Calculated properties

Formula; Space group; Functional; Result
C16H12FIO3S; P-1; r2SCAN+rVV10; "shortest C–H distance 1.08 Å; shortest C–F distance 1.34 Å; shortest C–O distance 1.36 Å; nearest-neighbour C–C distance 1.37 Å; shortest O–S distance 1.44 Å; shortest C–I distance 2.11 Å"
Sc2Zr2BiAs; I4mm, tetragonal; DFT-r2SCAN; "shortest Sc–As distance 2.79 Å; nearest-neighbour Zr–Zr distance 2.90 Å; shortest Sc–Bi distance 2.96 Å"
Ba4LaBi3O12; Im-3m; DFT-r2SCAN; "shortest Bi–O distance 2.11 Å; shortest La–O distance 2.29 Å; shortest Ba–O distance 3.11 Å"
Ba2ZrIrO6; Fm-3m; DFT-r2SCAN; "shortest Ir–O distance 2.01 Å; shortest Zr–O distance 2.09 Å; shortest Ba–O distance 2.90 Å"
C12H14CoLiN10O2; C2/c, monoclinic; r2SCAN+rVV10; "shortest O–H distance 0.98 Å; shortest N–H distance 1.02 Å; shortest C–H distance 1.07 Å; shortest C–N distance 1.16 Å; shortest Co–C distance 1.87 Å; shortest Li–O distance 1.95 Å"
Ho4RhIn; F-43m; DFT-r2SCAN; "shortest Ho–Rh distance 2.79 Å; nearest-neighbour In–In distance 3.17 Å; shortest Ho–In distance 3.21 Å"
Ba2Pd6InBi; C2/m, monoclinic; DFT-r2SCAN; "shortest Pd–In distance 2.67 Å; shortest Pd–Bi distance 2.70 Å; shortest Ba–Pd distance 3.35 Å"
Rh3PbH; Pm-3m, cubic; DFT-r2SCAN; "shortest Rh–H distance 2.01 Å; shortest Rh–Pb distance 2.85 Å"
CaCr2O2(PO4)2; Fddd, orthorhombic; r2SCAN+U; "shortest P–O distance 1.53 Å; shortest Cr–O distance 1.79 Å; shortest Ca–O distance 2.35 Å"
MoICl3; Cc, monoclinic; r2SCAN+U+rVV10; "shortest Mo–Cl distance 2.35 Å; shortest Mo–I distance 2.72 Å"
FeCoB; Pnma, orthorhombic; DFT-r2SCAN; "shortest Co–B distance 2.04 Å; shortest Fe–B distance 2.28 Å"
La4Te2S3; Cmce, orthorhombic; r2SCAN+rVV10; "shortest La–S distance 2.83 Å; shortest La–Te distance 3.30 Å"
Y5Zn2; C2/c, monoclinic; DFT-r2SCAN; shortest Y–Zn distance 2.85 Å
C16H8Fe3N2O9S2; P-1; r2SCAN+rVV10; "shortest N–H distance 1.01 Å; shortest H–C distance 1.08 Å; shortest C–O distance 1.14 Å; shortest N–C distance 1.35 Å; shortest Fe–C distance 1.75 Å; shortest Fe–S distance 2.23 Å"
Sr2PdZnAl6; R-3, rhombohedral; DFT-r2SCAN; "shortest Pd–Al distance 2.50 Å; shortest Zn–Al distance 2.68 Å; shortest Sr–Pd distance 3.29 Å"
K4AcNp3O12; Im-3m, cubic; DFT-r2SCAN; "shortest Np–O distance 1.96 Å; shortest Ac–O distance 2.41 Å; shortest K–O distance 3.09 Å"